DFT results

- B$_2$CCo$_2$La [I4/mmm, #139]: r2SCAN 2p-projected electron count per B site in the occupied bands 2.6, band center ε_2p − E$_F$ of occupied B states -3.98 eV, 2p-projected electron count per C site in the occupied bands 3.3, band center ε_2p − E$_F$ of occupied C states -4.37 eV